| Compound | Symmetry | Method | Unit-cell volume (20 atoms) [Å³] |
|---|---|---|---|
| orthorhombic K2PbBiSb | Ima2 | r2SCAN+SOC | 860.0 |